DFT results

compound	symmetry	case	theory	remark	result
melt-quenched amorphous hafnium-silicon-nitrogen-oxygen (18.2 at.% Hf, 18.2 at.% Si, 18.2 at.% N and 45.5 at.% O)	-	Nb_Hf, ⟨…⟩ over sites	DFT-HSE06	this method failed its lab check in oxides; a learned potential made the glass	transition level above valence band (+1/0) 2.83 eV; transition level below conduction band (+1/0) 1.55 eV; transition level above valence band (0/-1) 3.62 eV; transition level below conduction band (0/-1) 0.76 eV
Li2MgSi	P-43m	Tb_Li, crystallographic site 4e, x/a = 0.23, y/b = 0.23, z/c = 0.23	r2SCAN with HSE06 band edges	further charges may be stable; 4f levels left out	transition level above valence band (+2/+1) 0.41 eV; transition level below conduction band (+2/+1) 0.09 eV
monoclinic zirconium(IV) oxide	P2_1/c	Sr_Zr	PBE0	the host may rearrange around Sr_Zr(+2); the host may rearrange around Sr_Zr(0)	transition level above valence band (+2/0) 0.72 eV
BaMoO3(SeO3)	P2_1/c	N_O, crystallographic site 4e, x/a = 0.06, y/b = 0.02, z/c = 0.23	r2SCAN with HSE06 band edges	further charges may be stable	transition level above valence band (+3/+1) 1.09 eV; transition level below conduction band (+3/+1) 3.33 eV; transition level above valence band (+1/0) 1.97 eV; transition level below conduction band (+1/0) 2.46 eV; transition level above valence band (0/-1) 1.97 eV; transition level below conduction band (0/-1) 2.46 eV
BaAlNbO5	C2/c	N_O, crystallographic site 4e, x/a = 0, y/b = 0.06, z/c = 0.25	DD-RSH-CAM	-	transition level above valence band (+3/+2) 2.65 eV; transition level below conduction band (+3/+2) 3.23 eV
GaAl2P3	Cc	interstitial P	r2SCAN with HSE06 band edges	-	transition level above valence band (+1/0) 1.18 eV; transition level below conduction band (+1/0) 1.11 eV; transition level above valence band (0/-1) 1.26 eV; transition level below conduction band (0/-1) 1.03 eV
BeCdGe2P4	I-4	Sb_Ge, 2b position, fractional coordinates 0, 0, 0.5	DFT-HSE06	-	transition level above valence band (+1/0) 1.24 eV; transition level below conduction band (+1/0) 0.48 eV; transition level above valence band (0/-1) 1.50 eV; transition level below conduction band (0/-1) 0.22 eV
alpha-quartz silicon(IV) oxide	P3_221	(As_Si + P_Si) complex	DFT-r2SCAN	the host may rearrange around As_Si–P_Si(0); the host may rearrange around As_Si–P_Si(-2)	transition level above valence band (0/-2) 5.95 eV
AgBi2InS5	Cmc2_1	Dy_Bi, on the 4a site, fractional coordinates 0, 0.35, 0.28	r2SCAN with HSE06 band edges	further charges may be stable; 4f levels left out	transition level above valence band (0/-2) 1.67 eV; transition level below conduction band (0/-2) 0.20 eV
Ba2Si3O8	P21/c	As on Si's site, site 4e at 0.15 0.18 0.39	DFT-HSE06	-	transition level above valence band (+1/-1) 3.67 eV; transition level below conduction band (+1/-1) 2.63 eV
Cd4ZnTe5	R3m	Cd vacancy, site 3a at 0 0 0.4	r2SCAN+rVV10 with HSE06 band edges	further charges may be stable	transition level above valence band (-1/-2) 0.71 eV; transition level below conduction band (-1/-2) 0.86 eV
BaSi7N10	Pc	Si_i	r2SCAN with HSE06 band edges	further charges may be stable	transition level above valence band (+2/+1) 2.67 eV; transition level below conduction band (+2/+1) 2.60 eV; transition level above valence band (+1/0) 3.45 eV; transition level below conduction band (+1/0) 1.83 eV; transition level above valence band (0/-2) 4.10 eV; transition level below conduction band (0/-2) 1.18 eV